[r2SCAN+D3(BJ)] C4H4Br2 (P-1, triclinic) (remark: doubtful): hole mass (harmonic mean over directions) = 3.394 m_e
[mBEEF] KLiPdCl6 (P312), neutral Cl interstitial, 27-atom cell: net spin moment of the cell = 1 μB, largest spin moment on one atom = 0.247 μB
[r2SCAN+U] rutile-type chromium dioxide: mean interband ε2 from 800 to 2500 nm = 13
[r2SCAN with HSE06 band edges] quartz-type aluminum arsenate, Cl_O center, site 6c at 0.12 0.71 0.79: transition level above valence band (+1/-1) = 4.20 eV, transition level below conduction band (+1/-1) = 2.09 eV
[r2SCAN] MgCu6Zn5 (P-3m1): phonon-limited resistivity at 300 K along the best direction in r2SCAN = 4.90 μΩ cm, ratio of the highest to the lowest resistivity by direction in r2SCAN = 1.13, phonon-limited resistivity at 77 K by Ziman's formula in r2SCAN = 0.98 μΩ cm, rise of the phonon-limited resistivity with temperature at 300 K in r2SCAN = 0.351 % per K, Drude lifetime of the electrons at 300 K in r2SCAN = 12.0 fs, plasma energy in r2SCAN = 8.96 eV
[PET-OMat-S (machine-learned potential)] Ca3S2Te (P-3m1): formation energy = -1.95 eV/atom
[r2SCAN with HSE06 band edges] LaTa3O9 (C2/m, monoclinic), V_O center, site 4i at 0.32 0 0.0 (remark: further charges may be stable): transition level above valence band (+2/+1) = 3.79 eV, transition level below conduction band (+2/+1) = 0.00 eV, transition level above valence band (+1/0) = 3.79 eV, transition level below conduction band (+1/0) = 0.00 eV
[r2SCAN+U] La2NiMnO6 (P21/c), (10-1) surface, ending in O over O and O, from the bulk band edges: surface electron affinity = 4.10 eV
[HSE06] SrV2O5 (Pmmn, orthorhombic): largest atomic moment = 0.70 μB, magnetisation = 0.00 T, lead of parallel spins over the best other order = -13 meV per magnetic atom
[r2SCAN] CuZnAl (P21/m, monoclinic): states at the Fermi level per eV per atom of its element (Cu 3d) = 0.046, states at the Fermi level per eV per atom of its element (Zn 3d) = 0.006, states at the Fermi level per eV per atom of its element (Al 3p) = 0.18
[r2SCAN] Cs6GaO3 (Immm, orthorhombic), wavelength: 555, thickness: 200: least plasma energy over polarisations = 1.42 eV, ratio of the second-greatest to the greatest of the three principal plasma energies = 0.97, width of the clear window above the lowest plasmon = 10.32 eV, reflectance at 555 nm = 2 %, plasmonic quality −ε1/ε2 at 555 nm = 0.00, lightness L* = 16
[HSE06] a-Sc2O3, N_i center (remark: this method failed its lab check; a learned potential made the glass): standard deviation over sites of the transition level above valence band (+1/-3) = 0.09 eV
[r2SCAN] Ag2MgGeTe4 (I-42m, tetragonal): density = 5.34 g/cm³, energy above competing phases = 15 meV/atom, cohesive energy = 2.87 eV/atom
[LDA] GeSc4STe6 (P-3m1, trigonal) (remark: doubtful: it includes the strain energy of another functional's geometry): formation energy = -1.08 eV/atom
[r2SCAN+U] KUCl4 (C2/c, monoclinic): energy above hull = 93 meV/atom, density = 3.87 g/cm³
[GAM] HfTe (P-6m2, hexagonal) (remark: doubtful: it relaxed to a cell whose proportions differ from the given one's by over 8%; without LO-TO splitting): highest zone-center phonon frequency = 181 cm-1
[r2SCAN] KIn5S8 (C2/m, monoclinic): bulk modulus = 43 GPa
[r2SCAN] Mg2AlSbN4 (Pmn21), -0.75% uniaxial strain along [001]: hole mass (harmonic mean over directions) = 1.454 m_e, energy relative to the unstrained cell = 0.510 meV/atom, uniaxial stress, positive in tension = -1.600 GPa
[r2SCAN] CsV3O6(TeO3)2 (P63): elastic constant (C11) = 93.8 GPa, elastic constant (C12) = 41.4 GPa, elastic constant (C13) = 25.8 GPa, elastic constant (C33) = 59.0 GPa, elastic constant (C44) = 28.0 GPa
[r2SCAN+U] NiGa(BO3)2 (P-1, triclinic), at 300 K: frequency below which heat is carried (50%) = 112 cm-1, frequency below which heat is carried (90%) = 279 cm-1
[LDA (VWN)] Hf2Ge (I4/mcm, tetragonal), Be_Ge center, 25% Be: density of states within about 0.4 eV of the Fermi level = 0.778 states/eV per atom
[r2SCAN] Ba2ZnSc(BO3)3 (P-1, triclinic), at 600 K: lattice thermal conductivity (a) = 1.2 W/(m K), lattice thermal conductivity (b) = 1.4 W/(m K), lattice thermal conductivity (c) = 1.5 W/(m K)
[HSE06+D3] C10H14O4Pt (P-1), at 1.5 GPa: theoretical band gap = 3.53 eV
[r2SCAN+rVV10 shifted to the HSE06 gap] C14H17FO4 (P-1, triclinic): onset of direct absorption at 1 per μm = 4.72 eV, theoretical onset above band gap = 0.03 eV, onset of direct absorption at 10 per μm = 5.36 eV, direct absorption at 589 nm = 0.00 per μm, efficiency of an ideal solar cell 0.5 μm thick by direct absorption = 0.0 %
[r2SCAN+rVV10] Tl2AgPaTe4 (P2/m, monoclinic): electron mass (at 2° from [101]) = 3.4 m_e, electron mass (along b) = 5.2 m_e, electron mass (at 11° from [10−1]) = 13 m_e
[HSE06] NaCuS2 (Pnnm, orthorhombic): theoretical least direct gap = 1.90 eV
[r2SCAN+rVV10 with HSE06 band edges] alpha-GeTe (R3m), C on Te's site (remark: further charges may be stable): transition level above valence band (0/-1) = 0.00 eV, transition level below conduction band (0/-1) = 0.72 eV, transition level above valence band (-1/-2) = 0.00 eV, transition level below conduction band (-1/-2) = 0.72 eV
[r2SCAN+rVV10] Sc2GeN (P63/mmc, hexagonal): net magnetic moment = 0.00 μB/atom
[r2SCAN] Pt6AgB3 (Cm): permittivity at 633 nm (ε1) = -3.5, permittivity at 633 nm (ε2) = 21
[r2SCAN] SrAl4O7 (Pmn21), at 300 K: median speed (heat carriers along the worst direction) = 1.2 km/s, median lifetime (heat carriers along the worst direction) = 1.1 ps
[r2SCAN] Mn2Pd8S (Immm, orthorhombic): theoretical band gap = 0.00 eV
[r2SCAN+rVV10] Ga2Al4Sb3As3 (I-42d): formation energy = -0.37 eV/atom